First-principles data

* KCd4Sb3 [P4/mmm]: r2SCAN+SOC E_form -0.25 eV atom⁻¹
* V₃AlH [P4₂/mnm]: r2SCAN D_calc 5.24 g/cm³, E_hull (compound itself excluded from the hull) 37 meV/atom, cohesive energy of the solid 4.24 eV atom⁻¹, DOS at EF 0.91 per eV per atom
* Ba4CaS5 [R-3m]: r2SCAN+rVV10 avg. Bader vol. (Ba) 27.2 Å³, avg. Bader vol. (Ca) 14.6 Å³, avg. Bader vol. (S) 36.4 Å³
* Sr₂Ca₂As₂O [I4/mmm], n-type carriers: HSE06+SOC S (300 K, doping 1e+18 cm⁻³) -351 μV K⁻¹, S (300 K, doping 1e+19 cm⁻³) -166 μV K⁻¹, S (300 K, doping 1e+20 cm⁻³) -48 μV K⁻¹